| Crystal | Symmetry | Theory | Result |
|---|---|---|---|
| TiPtCu | I4mm | r²SCAN | electric field gradient (EFG) V$_{zz}$ at titanium nuclei -0.72 ×10²¹ V/m²; titanium electric field gradient (EFG) asymmetry parameter 0.00; magnitude of the Ti quadrupole coupling constant 4.30 MHz; frequency of the uppermost Ti NQR line 0.921 MHz; electric field gradient (EFG) V$_{zz}$ at copper nuclei -2.05 ×10²¹ V/m²; copper electric field gradient (EFG) asymmetry parameter 0.00 |
| ZrMnNiSi2 | I-4m2 | r²SCAN | electric field gradient (EFG) V$_{zz}$ at zirconium nuclei 0.44 ×10²¹ V/m²; zirconium electric field gradient (EFG) asymmetry parameter 0.95; magnitude of the Zr quadrupole coupling constant 1.88 MHz; frequency of the uppermost Zr NQR line 0.500 MHz; electric field gradient (EFG) V$_{zz}$ at manganese nuclei -2.45 ×10²¹ V/m²; manganese electric field gradient (EFG) asymmetry parameter 0.79 |